Computed values

Al2CS (space group P-3m1) was studied in HSE06+D3, where its magnetic moment equals 0.00 μB/formula unit.

ZnMgCu2P4O14 (space group C2) was studied in DFT-HSE06 (remark: doubtful: two programs disagree under PBEsol; another spin order may be lower), where its magnetic moment equals 2.00 μB/formula unit.

Within PBEsol+SOC, ZnFeMn2 (space group P4/mmm) is found to have a magnetic moment of 6.1 μB/formula unit.

CoCsO2 (space group P4/nmm) was studied in rev-vdW-DF2+U (remark: not the ground state; doubtful: it relaxed to a cell whose proportions differ from the given one's by over 8%), where its magnetic moment equals 4.0 μB/formula unit.

Within DFT-PBEsol, Os3RuLa2 (space group R-3m) is found to have a magnetic moment of 0.00 μB/formula unit.

Within r2SCAN+rVV10, Bi3AsS6 (space group P21/m) is found to have a magnetic moment of 0.00 μB/formula unit.

Within DFT-PBE, Na2VF6 (space group P-3m1) (remark: another spin order may be lower) is found to have a magnetic moment of 1.00 μB/formula unit.

Within r2SCAN+U, VBaSi2O7 (space group Cmcm) is found to have a magnetic moment of 0.00 μB/formula unit.

MnYSi (space group P4/nmm) was studied in DFT (LDA) (remark: other calculations of this phase find no net moment), where its magnetic moment equals 1.99 μB/formula unit.

PtCo (space group P4/nmm) was studied in DFT (LDA), where its magnetic moment equals 2.04 μB/formula unit.

TcRuBiO6 (space group R3) was studied in DFT-r2SCAN, where its magnetic moment equals 0.00 μB/formula unit.

CoRu7Mo2 (space group P3m1) was studied in DFT-r2SCAN (remark: another spin order may be lower), where its magnetic moment equals 1.20 μB/formula unit.

FeMnGe2 (space group Imm2) was studied in DFT-r2SCAN, where its magnetic moment equals 0.00 μB/formula unit.

Within DFT-PBEsol, V2MnFe (space group P4/mmm) is found to have a magnetic moment of 0.53 μB/formula unit.

YLuRb2O4 (space group P-3m1) was studied in DFT-r2SCAN, where its magnetic moment equals 0.00 μB/formula unit.

Within SOGGA, Ni2Pt7Ir (space group Cm) (remark: another spin order may be lower) is found to have a magnetic moment of 2.17 μB/formula unit.

Within MS-B86bl, Al2IrCrO8 (space group Cmmm) (remark: another spin order may be lower) is found to have a magnetic moment of 2.55 μB/formula unit.

ScCo2Pb (space group Fm-3m) was studied in DFT-HSE06 (remark: another spin order may be lower), where its magnetic moment equals 3.16 μB/formula unit.

Ni4PdPt4 (space group I4/mmm) was studied in DFT-r2SCAN, where its magnetic moment equals 4.77 μB/formula unit.

YTlI4 (space group P4/mmm) was studied in DFT-r2SCAN, where its magnetic moment equals 0.00 μB/formula unit.

Within DFT (LDA), IrAu2 (space group I4/mmm) is found to have a magnetic moment of 0.00 μB/formula unit.

InAgPdCo (space group Pmmm) was studied in DFT-r2SCAN (remark: another spin order may be lower), where its magnetic moment equals 1.77 μB/formula unit.

Within DFT-PBEsol, CaLi (space group Pm-3m) is found to have a magnetic moment of 0.00 μB/formula unit.

InTi2BaO6 (space group Cm) was studied in DFT-HSE06 (remark: another spin order may be lower), where its magnetic moment equals 1.0 μB/formula unit.

Within DFT-r2SCAN, MgCoHf4 (space group P4/mmm) (remark: another spin order may be lower) is found to have a magnetic moment of 0.64 μB/formula unit.

AgAu3MnBe3 (space group R3) was studied in DFT-PBE, where its magnetic moment equals 0.00 μB/formula unit.

Within DFT-PBEsol, Ga6CoFe (space group Cmmm) is found to have a magnetic moment of 0.59 μB/formula unit.

PbHgTi2O6 (space group R3) was studied in DFT-r2SCAN, where its magnetic moment equals 0.00 μB/formula unit.

Within DFT-r2SCAN, Na2Si2O5 (space group P21/c) is found to have a magnetic moment of 0.00 μB/formula unit.

Within r2SCANh, AlGaAg2S4 (space group I-4) is found to have a magnetic moment of 0.00 μB/formula unit.

Within r2SCAN+rVV10, AlIn2As3 (space group I-4m2) is found to have a magnetic moment of 0.00 μB/formula unit.

Within r2SCAN+rVV10, Si3H6S (space group P1) is found to have a magnetic moment of 0.00 μB/formula unit.